DFT results

zeta-Ta4C3 (R-3m); r2SCAN meta-GGA; density ρ 14.68 g/cc; mean nearest-neighbour distance 2.196 Å; unit-cell edge length a 3.135 Å; cell parameter along the c axis 30.30 Å; mean radius of the first coordination shell around the tantalum site 2.212 Å [measured: a = 3.116, c = 30 Å (laitakarite type)]
Sr9Sm6Al6Tc4O35 (Immm); r2SCAN meta-GGA; density ρ 6.39 g/cc
MgV3O4F4 (Pm); r²SCAN+U; density ρ 3.77 g/cc
Ca3CSe (Cm); r2SCAN meta-GGA; density ρ 2.61 g/cc; E_compound − E_competing phases 79 meV/atom; atomisation energy per atom 4.22 eV per atom; Fermi-level density of states 0.35 per eV per atom
SrSbO2Br (Cmcm); r2SCAN meta-GGA; density ρ 5.31 g/cc; E_compound − E_competing phases -67 meV/atom; atomisation energy per atom 4.48 eV per atom
zircon-type LuVO4 (I41/amd); r2SCAN meta-GGA; density ρ 6.30 g/cc; E_compound − E_competing phases -195 meV/atom; atomisation energy per atom 6.64 eV per atom [measured: density = 6.23 g/cm³ (zircon type)]
FeCo5 (Cmmm); r2SCAN meta-GGA; density ρ 8.86 g/cc; atomisation energy per atom 4.71 eV per atom; Fermi-level density of states 0.56 per eV per atom
Sr3B2N4 (Pm-3m); r2SCAN meta-GGA; density ρ 3.81 g/cc; E_compound − E_competing phases 7 meV/atom; atomisation energy per atom 5.38 eV per atom [measured: Sr3B2N4 (α, cubic, Im-3m): density = 3.8 g/cm³ (calculated from X-ray cell)]
ReIrAl3 (I41/amd); r2SCAN meta-GGA; density ρ 11.00 g/cc; E_compound − E_competing phases 71 meV/atom; atomisation energy per atom 5.66 eV per atom; Fermi-level density of states 0.28 per eV per atom
HfTi2Nb6WSe16 (P-6m2); r²SCAN+rVV10; density ρ 6.99 g/cc; E_compound − E_competing phases 45 meV/atom; atomisation energy per atom 5.27 eV per atom; Fermi-level density of states 0.21 per eV per atom
Pd5Cu2Au5 (C2/m); r2SCAN meta-GGA; density ρ 14.73 g/cc; E_compound − E_competing phases 17 meV/atom; atomisation energy per atom 3.90 eV per atom; Fermi-level density of states 0.41 per eV per atom
Hf15OsGe16 (Cm); r2SCAN meta-GGA; density ρ 11.57 g/cc; E_compound − E_competing phases 89 meV/atom; atomisation energy per atom 5.76 eV per atom; Fermi-level density of states 0.31 per eV per atom